Simulation summary

1. T-yttrium orthoniobate, Nb 3d5/2 core electrons: HSE06 binding energy below the valence band edge 202.77 eV
2. bismuthinite (bismuth sulphide), S 2p core electrons, reference: 2H-TaS2, in space group 194: r2SCAN binding energy below the valence band edge 160.12 eV, binding energy shift ΔE_B -0.69 eV, initial-state contribution to the core-level shift -0.65 eV, final-state relaxation component of ΔBE -0.04 eV
3. CuPt-type In0.5Ga0.5P, Ga 2p3/2 core electrons: HSE06 binding energy below the valence band edge 1113.75 eV
4. wurtzite-stannite CZSiS, S 2p core electrons, reference: 2H-TaS2, in space group 194: r2SCAN binding energy below the valence band edge 162.49 eV, binding energy shift ΔE_B 1.68 eV, initial-state contribution to the core-level shift 0.95 eV, final-state relaxation component of ΔBE 0.74 eV
5. SrCu2O2 (I41/amd), Sr 3d5/2 core level: HSE06 binding energy below the valence band edge 131.08 eV
6. yttrium scandium oxide (Y3ScO6) (Ia-3), Sc 2p core electrons, reference: scandium, in space group 194: r2SCAN binding energy below the valence band edge 398.78 eV, binding energy shift ΔE_B 0.48 eV, initial-state contribution to the core-level shift -2.17 eV, final-state relaxation component of ΔBE 2.65 eV
7. magnesium aluminium oxide spinel (Fd-3m), Mg 2p3/2 core electrons: HSE06 binding energy below the valence band edge 46.47 eV
8. platinum scandium oxide (Pt2Sc2O7) (Fd-3m), Pt 4f core electrons, reference: platinum, in space group 225: r2SCAN binding energy below the valence band edge 73.30 eV, binding energy shift ΔE_B 2.23 eV, initial-state contribution to the core-level shift 0.71 eV, final-state relaxation component of ΔBE 1.51 eV
9. Aurivillius-phase SrBi2Ta2O9 (Cmc21), Bi 4f core level, reference: bismuth, in space group 166: r2SCAN binding energy below the valence band edge 156.93 eV, binding energy shift ΔE_B -0.07 eV, initial-state contribution to the core-level shift -1.37 eV, final-state relaxation component of ΔBE 1.29 eV
10. dinickel orthosilicate spinel, Si 2p3/2 core electrons: HSE06 binding energy below the valence band edge 99.36 eV
11. lanthanum aluminum sulfide (La3AlS6) (Cmc2_1), S 2p core electrons, reference: 2H-TaS2, in space group 194: r2SCAN binding energy below the valence band edge 160.13 eV, binding energy shift ΔE_B -0.68 eV, initial-state contribution to the core-level shift -1.48 eV, final-state relaxation component of ΔBE 0.80 eV
12. AgBaSeF (P4/nmm), Ba 3d core electrons, reference: barium, in space group 229: r2SCAN binding energy below the valence band edge 779.85 eV, binding energy shift ΔE_B -0.65 eV, initial-state contribution to the core-level shift -2.35 eV, final-state relaxation component of ΔBE 1.70 eV
13. α-stannous selenide (Pnma), Sn 3d core electrons, reference: white tin, in space group 141: r2SCAN binding energy below the valence band edge 485.45 eV, binding energy shift ΔE_B 0.55 eV, initial-state contribution to the core-level shift -0.21 eV, final-state relaxation component of ΔBE 0.75 eV
14. potassium indium oxide (KInO) (C2/m), In 3d core electrons, reference: indium, in space group 139: r2SCAN binding energy below the valence band edge 444.33 eV, binding energy shift ΔE_B 0.43 eV, initial-state contribution to the core-level shift -0.78 eV, final-state relaxation component of ΔBE 1.21 eV
15. barium strontium tungsten oxide (Ba2SrWO6) (R-3), O 1s core electrons: HSE06 binding energy below the valence band edge 526.12 eV
16. Sr2Ge3O8 (C2/m), Ge 3d core electrons, reference: germanium, in space group 227: r2SCAN binding energy below the valence band edge 28.81 eV, binding energy shift ΔE_B -0.55 eV, initial-state contribution to the core-level shift -1.60 eV, final-state relaxation component of ΔBE 1.04 eV